First-principles data

r2SCAN meta-GGA run on SnInAg₂ in P4/mmm finished: conventional cell volume = 84.28 Å³, number of formula units Z = 1
r2SCAN meta-GGA run on BiPd₁₅Mn₄ in P4/mmm finished: cell volume V (Z = 1) = 306.4 Å³
r2SCAN meta-GGA run on GaAuCd₂O₄ in C2/m finished: conventional cell volume (Z = 2) = 210.9 Å³
DFT (PBEsol) run on A-type Eu2O3 in P-3m1 finished: unit cell volume = 70.16 Å³, number of formula units Z = 1
DFT (PBEsol) run on CdSc2S4 in Fd-3m finished: cell volume (Z = 8) = 1214 Å³
r2SCAN+U run on FeLi₃O₄ in C2/c finished: unit cell volume (Z = 4) = 260.8 Å³, volume per atom = 8.150 Å³
MS-B86bl run on Al₃Co₂Ag in P4/mmm finished: volume of the conventional unit cell = 77.89 Å³, number of atoms in the cell = 6
DFT (PBEsol) run on TaWMoIr in F-43m finished: unit-cell volume (Z = 4) = 249.9 Å³
SevenNet-l3i5+D3(BJ) (machine-learned potential) run on ilmenite-type zinc metastannate in R3̄ finished: unit cell volume (hexagonal axes, 30 atoms) = 350.2 Å³
r2SCAN meta-GGA run on L21 InAu₂Pr finished: volume of the conventional unit cell (16 atoms) = 360.0 Å³
DFT (PBEsol) run on Ga4PAs2Sb in P-42m finished: unit cell volume = 187.0 Å³, number of formula units Z = 1, volume per atom = 23.37 Å³
r2SCAN+rVV10 run on Rb2SnO2 in P-1 finished: conventional cell volume (Z = 4) = 478.2 Å³